Simulation summary

| crystal | symmetry | theory | pressure dependence ∂νi/∂P of the highest-frequency vibration [cm-1/GPa] | mode Grüneisen parameter γ of the highest optical phonon | smallest Gruneisen parameter of phonon modes at 50 cm-1 and above | B [GPa] |
|---|---|---|---|---|---|---|
| ordered InSb0.5As0.5 | No. 122 | r2SCAN+rVV10 | 6.5 | 1.56 | -0.7 | 52 |
| eulytite-type Bi4Ge3O12 | - | r2SCAN | 4.5 | 0.31 | -0.8 | 58 |